First-principles data

When a two-dimensional structure of scandium telluride Sc₂Te₃ is calculated with hybrid DFT (HSE06), the ionization potential is 5.6 eV.
We ran DFT (r2SCAN) on TaMoO2(PO4)2 (P4/n) and found that its calculated band gap is 1.2 eV.
When the lithium magnesium silicide Li₂MgSi (P6̄m2) is calculated with DFT (r2SCAN), the net moment is 0.0 μB per atom.
We ran r²SCAN+rVV10 on LiWO₃(OH)·H₂O (P2₁) and found that its density is 4.95 g/cm³ and its energy above competing phases is 26 meV/atom.
When GeSiO₄ (C222₁) ((010) in-plane biaxial strain of +1%) is calculated with DFT (PBEsol), the lowest optical phonon at the zone centre (negative if imaginary) is 55.83 cm⁻¹.
When the titanium tantalum oxide Ti₂TaO (R3̄m) is calculated with PBEsol with the coupling to phonons, the Sommerfeld coefficient γ is 8.33 mJ/(mol K²).
When the manganese fluoride MnF₄ (I4₁/a) is calculated with r²SCAN+U, the density is 3.61 g/cm³ and the energy above competing phases is -104 meV/atom.
We ran DFT (PBEsol) on the potassium platinum bromide K₂PtBr₄ (P4/mmm) (remark: without LO-TO splitting) and found that its top optical phonon is 236 cm⁻¹. When it is measured, the highest zone-centre phonon is 232 cm⁻¹ (vibrational spectroscopy).
We ran DFT (r2SCAN) on HfZrCN (P4/mmm) (constrained to the TiHfCN lattice) and found that its density of states within about 0.2 eV of the Fermi level is 0.204 states/eV per atom, its mean Fermi velocity is 9.485 10⁵ m/s, its Drude plasma energy (mean over directions) is 6.788 eV, its Drude plasma energy (in the basal plane) is 6.679 eV, its Drude plasma energy (along c) is 7.002 eV and its resistivity times mean free path, ρλ (mean over directions) is 10.62 10⁻¹⁶ Ω m².
When AlZn₂SiP₄ (I4̄2m) is calculated with DFT (r2SCAN), the volume is 20 Å³ per atom.
We ran r²SCAN+rVV10 on Tl₂BrCl (Fm3̄m) and found that its density is 7.49 g/cm³, its energy above competing phases is 6 meV/atom and its cohesive energy is 2.95 eV/atom.
When the lithium iridium oxide Li₄IrO₄ (Pmmm) (transition: Néel) is calculated with r²SCAN linear response, mean field, the mean-field Néel temperature by linear response is 712 K.